Within DFT-r2SCAN, the (01-1) surface plane of NaC10NF14 [P-1, #2] (remark: perhaps lowered by a distortion) is found to have a surface energy σ of 0.06 J m-2. Within DFT-r2SCAN, the (120) surface plane of Ti3Ba4O10 [Fmm2, #42] (terminated by half a plane of O, with BaO, Ti, half a plane of O, BaO, 2 O, Ti, half a plane of O and BaO beneath) is found to have a change in distance of the outermost O atoms from the slab midplane on relaxation of -0.27 Å. Within DFT-PBEsol, TaNbC2 [R-3m] is found to have a modulus of rigidity of 226 GPa and a Young's modulus of 552 GPa. C12H12Cl2CuN8O8 [C2/m, #12] was studied in r2SCAN+rVV10, where its electric field gradient Vzz at Cu equals -5.46 ×10²¹ V/m², its copper electric field gradient (EFG) asymmetry parameter equals 0.00, its Cu quadrupolar coupling magnitude equals 29.1 MHz, its highest pure quadrupole resonance frequency of copper equals 14.5 MHz, its electric field gradient Vzz at Cl equals 1.18 ×10²¹ V/m² and its chlorine electric field gradient (EFG) asymmetry parameter equals 0.32. La3SnO6 [R-3] was studied in DFT-r2SCAN, where its bulk modulus equals 116 GPa. Within r2SCAN+rVV10, Ba6SbSe2I3 [C2/m, #12] is found to have a Fermi-level density of states g(EF) in the presence of SOC of 0.37 per eV per atom. A native nitrogen interstitial (N_{i}) in Al2GaN3 [Cc, #9] (Δμ at the growth limit of lowest defect ΔHf) was studied in r2SCAN with HSE06 band edges (remark: further charges may be stable), where its energy of formation for net charge +3 with the electron chemical potential at the VBM equals 2.85 eV, its energy of formation for net charge +2 with the electron chemical potential at the VBM equals 2.98 eV, its energy of formation for net charge +1 with the electron chemical potential at the VBM equals 3.53 eV, its energy of formation for net charge 0 with the electron chemical potential at the VBM equals 5.82 eV and its energy of formation for net charge -1 with the electron chemical potential at the VBM equals 8.80 eV. tetragonal ZrSiO4(110) on top of cubic Ca3PN(100) was studied in r2SCAN+rVV10 with HSE06 band edges, where its valence band offset of ZrSiO4 with respect to Ca3PN equals -5.42 eV and its conduction band offset of ZrSiO4 with respect to Ca3PN equals -0.55 eV.